AuZrF₆ in #2 | r2SCAN+rVV10 | magnetic ordering temperature in the mean-field approximation: 21 K | paramagnetic Curie–Weiss temperature: -21 K | spin wave (SW) bandwidth WSW: 11 meV | maximum spin-wave velocity: 12 km s⁻¹ | smallest spin wave velocity: 0.79 km s⁻¹
Sr₃NiInO₆ in #15 | r2SCAN+U | magnetic ordering temperature in the mean-field approximation: 8.3 K | paramagnetic Curie–Weiss temperature: 8.3 K | spin wave (SW) bandwidth WSW: 9.3 meV